- Sc2RuIr (space group P4/mmm): r²SCAN+SOC unit-cell volume (Z = 1) 65.53 Å³
- AgP3O6 (space group P2/m): HSE unit-cell volume 146.1 Å³, number of atoms in the cell 10
- Fe2NaBr8 (space group P-1): r²SCAN+U+rVV10 unit cell volume (11 atoms) 349.2 Å³
- Al2Ga6Se5S3 (space group P3m1): PET-MAD-S 1.6+D3(BJ) (machine-learned potential) volume of the unit cell 372.2 Å³, number of formula units Z 1
- Ta2O2N (space group P-3m1): r²SCAN+rVV10 unit cell volume 57.00 Å³, number of formula units Z 1
- U2AuK2Se6 (space group C2/m): r²SCAN+rVV10 unit cell volume (22 atoms) 691.5 Å³
- Ni4CaKP4 (space group P4/mmm): r²SCAN volume of the conventional unit cell (10 atoms) 163.4 Å³
- NiAu3Ta (space group C2/c): PET-OMat-S (machine-learned potential) unit cell volume 327.3 Å³, number of formula units Z 4, volume per atom 16.37 Å³
- ZrHf3Sr2Ba2O12 (space group P4mm): GGA-PBEsol unit-cell volume 282.6 Å³, number of formula units Z 1, volume per atom 14.13 Å³
- Ba2TeSe3 (space group C2): r²SCAN+rVV10 unit cell volume 788.6 Å³, number of atoms in the cell 24
- C16H22Br6F2N2Sn (space group P-1): rVV10 volume of the unit cell 601.9 Å³, number of atoms in the cell 49
- Pb4SnSSe4 (space group I4mm): rev-vdW-DF2 unit cell volume 568.1 Å³, number of atoms in the cell 20
- indium fluoride (space group R-3c): PET-OMat-S (machine-learned potential) unit cell volume (hexagonal axes, Z = 6) 388.3 Å³
- Al4Ir2RhOs (space group P4/mmm): GGA-PBE unit cell volume (8 atoms) 109.2 Å³, volume per atom 13.65 Å³
- Zr2NbCN2 (space group P3m1): GGA-PBE cell volume 71.44 Å³, number of formula units Z 1
- CuNaO (space group I4/mmm): PBEsol+U unit cell volume (Z = 8) 358.7 Å³
- Pb2Cd2AsP2Sb (space group C2): SG4 unit cell volume 467.4 Å³, number of formula units Z 2, volume per atom 29.21 Å³
- BiRhMg (space group F-43m): r²SCAN unit-cell volume 256.8 Å³, number of atoms in the cell 12
- SiS2 (space group P21/c): PBE+D3(BJ) unit cell volume 267.1 Å³, number of atoms in the cell 12, volume per atom 22.26 Å³
- Cs2HF (space group R-3m): GGA-PBEsol unit cell volume (hexagonal axes, Z = 3) 339.5 Å³
- Nb4Ba4Cs5O16 (space group P-1): r²SCAN+rVV10 unit cell volume 693.7 Å³, number of formula units Z 1, volume per atom 23.92 Å³
- cadmium gallium selenide (space group Fmm2): GGA-PBEsol cell volume (Z = 4) 700.9 Å³, volume per atom 25.03 Å³
- Ir3CoW2 (space group R-3m): MS-PBEl (remark: not the ground state) volume of the conventional unit cell (hexagonal axes) 257.5 Å³, number of formula units Z 3, volume per atom 14.30 Å³
- Ni3In (space group P63/mmc): GGA-PBEsol cell volume V (Z = 2) 100.0 Å³, volume per atom 12.50 Å³